Calculations on MnCu₁₄Ge [#123] with HSE06 hybrid DFT yield a conventional cell volume of 199.2 Å³ and a number of atoms in the cell of 16. With PET-OMat-S (machine-learned potential), we obtain for PbSn₂Se₂Te [#36] a conventional cell volume (24 atoms) of 762.9 Å³. With r2SCAN meta-GGA, we obtain for Zr₄CN₃ [#221] a conventional cell volume (8 atoms) of 98.40 Å³. With DFT (PBEsol), we obtain for MgZn₇ [#187] a conventional cell volume of 117.4 Å³ and a number of formula units Z of 1. With LAK, we obtain for IrRhNiAl3 [P3m1] a conventional cell volume (Z = 1) of 79.04 Å³. Calculations on Ba₅Sn₄ [#12] with r2SCAN meta-GGA yield a conventional cell volume (18 atoms) of 741.4 Å³. Calculations on KYPb [#216] with HSE06 hybrid DFT yield a conventional cell volume (Z = 4) of 463.1 Å³. Calculations on Au₃NbSe₃Te [#160] with r2SCAN+D3(BJ)-ATM yield a conventional cell volume (hexagonal axes, Z = 3) of 668.6 Å³ and a volume per atom of 27.86 Å³.